Calculations on InGa₃Te₂S₂ (P3m1, trigonal) (at 6 GPa) with vdW-DF3-opt1 yield a lowest zone-centre optic mode frequency (negative when imaginary) of 34.02 cm⁻¹.
Calculations on dimagnesium carbide (Fm3̄m, cubic) (-1.5% biaxial strain in the (001) plane) with r2SCAN meta-GGA yield a lowest zone-centre optic mode frequency (negative when imaginary) of 378.9 cm⁻¹, an average high-frequency dielectric constant of 7.565, a polarization-averaged long-wavelength refractive index of 2.750 and a Δn (n_e − n_o) of -0.001.
Calculations on Pt₂Pd₂Sn (C2/m, monoclinic) with GGA-PBEsol yield a lowest zone-centre optic mode frequency (negative when imaginary) of 100.7 cm⁻¹.
Calculations on WRe₂S₂Se₄ (Cm, monoclinic) with rVV10 yield a lowest zone-centre optic mode frequency (negative when imaginary) of 74.04 cm⁻¹.
With GGA-PBEsol, we obtain for Ti₂CuAg₃ (P6̄m2, hexagonal) (+1.5% biaxial strain in the (11-20) plane) a lowest zone-centre optic mode frequency (negative when imaginary) of 35.32 cm⁻¹.
With r2SCAN meta-GGA, we obtain for BeHg₂ZnS₄ (P3m1, trigonal) a lowest zone-centre optic mode frequency (negative when imaginary) of 14.78 cm⁻¹.
Calculations on YTaSbO (P4/nmm, tetragonal) with SevenNet-l3i5 (machine-learned potential) yield a lowest zone-centre optic mode frequency (negative when imaginary) of 57.44 cm⁻¹.
Calculations on HfNi₆Sn (P6̄m2, hexagonal) with MACE-MPA-0 (machine-learned potential) yield a lowest zone-centre optic mode frequency (negative when imaginary) of 81.17 cm⁻¹.